Computed values

We ran r2SCAN+rVV10 on monoclinic K3CeY2S6 [C2/m] and found that its n-type DOS effective mass is 1.1 m₀, its effective density of states in the conduction band at 300 K is 2.9e+19 cm^-3, its separation between the lowest conduction band and the next one of the same spin is 0.14 eV, its opposite-spin CB edge relative to the overall CB minimum is 0.06 eV, its m_dh* is 21 m₀ and its effective density of states at the valence band edge at 300 K is 2.3e+21 cm^-3.
When triclinic C12H12BrPS [P-1] is calculated with r2SCAN+rVV10, the n-type DOS effective mass is 5.6 m₀, the effective density of states in the conduction band at 300 K is 3.3e+20 cm^-3, the energy difference between the first and second conduction bands is 0.15 eV, the effective hole mass is 8.2 m₀, the m_dh* is 7.3 m₀ and the effective density of states at the valence band edge at 300 K is 4.9e+20 cm^-3.
When orthorhombic LiPr4CuO8 [Cmmm] is calculated with r2SCAN meta-GGA, the n-type DOS effective mass is 5.6 m₀, the effective density of states in the conduction band at 300 K is 3.3e+20 cm^-3, the energy difference between the first and second conduction bands is 3.57 eV, the effective hole mass is 2.1 m₀, the m_dh* is 4.7 m₀ and the effective density of states at the valence band edge at 300 K is 2.5e+20 cm^-3.
When orthorhombic C7H5Cl2NO2 [P2_12_12_1] is calculated with r2SCAN+rVV10, the n-type DOS effective mass is 12 m₀, the effective density of states in the conduction band at 300 K is 9.9e+20 cm^-3, the energy difference between the first and second conduction bands is 0.00 eV, the effective hole mass is 14 m₀, the m_dh* is 16 m₀ and the effective density of states at the valence band edge at 300 K is 1.7e+21 cm^-3.
We ran r2SCAN meta-GGA on monoclinic ordered Cs1.5K0.5ZnSn [Pm] and found that its n-type DOS effective mass is 1.8 m₀, its effective density of states in the conduction band at 300 K is 6e+19 cm^-3, its energy difference between the first and second conduction bands is 0.45 eV, its effective hole mass is 1.9 m₀, its m_dh* is 2.8 m₀ and its effective density of states at the valence band edge at 300 K is 1.1e+20 cm^-3.
When Mg2Mn3O8 [Pmn21] is calculated with r2SCAN+U, the n-type DOS effective mass is 3.0 m₀, the effective density of states in the conduction band at 300 K is 1.3e+20 cm^-3, the separation between the lowest conduction band and the next one of the same spin is 0.00 eV, the opposite-spin CB edge relative to the overall CB minimum is 0.51 eV, the effective hole mass is 13 m₀ and the m_dh* is 11 m₀.
We ran r2SCAN+rVV10 on orthorhombic Sr3GeO [Pnma] and found that its n-type DOS effective mass is 0.29 m₀, its effective density of states in the conduction band at 300 K is 3.8e+18 cm^-3, its energy difference between the first and second conduction bands is 0.00 eV, its effective hole mass is 0.27 m₀, its m_dh* is 0.43 m₀ and its effective density of states at the valence band edge at 300 K is 7.1e+18 cm^-3.
We ran r2SCAN meta-GGA on Li2HgO2 [I4/mmm] and found that its n-type DOS effective mass is 1.5 m₀, its effective density of states in the conduction band at 300 K is 4.5e+19 cm^-3, its energy difference between the first and second conduction bands is 2.92 eV, its effective hole mass is 1.7 m₀, its m_dh* is 6.4 m₀ and its effective density of states at the valence band edge at 300 K is 4e+20 cm^-3.
When LiCoAsO4 [Pnma] is calculated with r2SCAN+U, the n-type DOS effective mass is 0.48 m₀, the effective density of states in the conduction band at 300 K is 8.4e+18 cm^-3, the separation between the lowest conduction band and the next one of the same spin is 0.32 eV, the effective hole mass is 3.6 m₀, the m_dh* is 4.2 m₀ and the effective density of states at the valence band edge at 300 K is 2.1e+20 cm^-3.
We ran r2SCAN meta-GGA on orthorhombic CoInZrSe3 [Cmcm] and found that its n-type DOS effective mass is 1.5 m₀, its effective density of states in the conduction band at 300 K is 4.7e+19 cm^-3, its separation between the lowest conduction band and the next one of the same spin is 0.02 eV, its effective hole mass is 0.47 m₀, its m_dh* is 0.75 m₀ and its effective density of states at the valence band edge at 300 K is 1.6e+19 cm^-3.
We ran r2SCAN meta-GGA on hexagonal CaB2O4 [P6_3] and found that its n-type DOS effective mass is 3.1 m₀, its effective density of states in the conduction band at 300 K is 1.4e+20 cm^-3, its energy difference between the first and second conduction bands is 0.07 eV, its effective hole mass is 7.5 m₀, its m_dh* is 4.3 m₀ and its effective density of states at the valence band edge at 300 K is 2.3e+20 cm^-3.
When tetragonal Cd4SF6 [P4_2/nmc] is calculated with r2SCAN meta-GGA, the n-type DOS effective mass is 0.33 m₀, the effective density of states in the conduction band at 300 K is 4.8e+18 cm^-3, the energy difference between the first and second conduction bands is 2.27 eV, the effective hole mass is 3.8 m₀, the m_dh* is 7.5 m₀ and the effective density of states at the valence band edge at 300 K is 5.2e+20 cm^-3.